Simulation summary

r2SCAN with HSE06 band edges predicts that a Cl-for-O substitution (Cl$_\text{O}$) in Mg$_2$O$_8$Pt$_3$ (C2/m, No. 12) (lattice site 4i, frac. coords [0.4, 0, 0.63]) (remark: further charges may be stable) has an emission width at 300 K (hole capture at charge 0) of 0.41 eV.
r2SCAN meta-GGA gives MnRh (Pm-3m) a largest spin moment within a sphere of 3.89 μB. Measurements on MnRh (tetragonal CuAu (L1_0) type, P4/mmm) find an ordered moment of 2.3 μB (for Mn, 77 K, neutron diffraction).
r2SCAN meta-GGA gives Si$_{11}$Yb$_8$ (Imm2, No. 44) a bulk modulus of 66 GPa.
r2SCAN meta-GGA predicts that NaO$_4$STl (P31c, No. 159) has a hole mass (in the ab plane) of 10 m_e and a hole mass (along c) of 1.8 m_e.
HSE06 hybrid DFT gives Li$_2$O$_4$PbRb$_2$ (C2/m, No. 12) a theoretical band gap of 2.99 eV.
r2SCAN+U shifted to the HSE06 gap gives ClF$_5$Mn$_3$ (Cmmm, No. 65) a refractive index at 589 nm (along a) of 1.58, a refractive index at 589 nm (along b) of 1.65 and a refractive index at 589 nm (along c) of 1.62.
r2SCAN meta-GGA predicts that Co$_2$Ga$_3$Hf$_3$Rh (P$\bar{6}$2m, No. 189) has a bulk modulus of 159 GPa.
r2SCAN meta-GGA gives LaScPt2Sn2 (P-3m1) a volume of 22.4 Å³/atom.
r2SCAN+U predicts that Fe$_{11}$O$_{16}$ (P6$_3$mc, No. 186) (remark: not an altermagnet) has a spin polarisation of a current along its best direction of 0.00 %, a largest altermagnetic splitting of 0.00 eV and a mean altermagnetic splitting of 0.000 eV.
r2SCAN meta-GGA gives a B$_4$Nb$_3$(017) slab (Immm, No. 71) a work function of 4.06 eV. Experimentally, B4Nb3 (Immm) has a work function of 3.89 eV (298 K).
r2SCAN meta-GGA predicts that alpha-MnS (Fm-3m) (at 300 K) (remark: These force constants put the top of the spectrum at 303 cm⁻¹, where frozen waves give 320, so the fit is doubtful) has a median free path (heat carriers) of 48 nm, a median speed (heat carriers) of 3.2 km/s and a median lifetime (heat carriers) of 15 ps.
MACE-MPA-0 (machine-learned potential) gives AlIn$_2$NSb$_2$ (I$\bar{4}$m2, No. 119) a lowest optical phonon at the zone centre (negative if imaginary) of 47.30 cm⁻¹.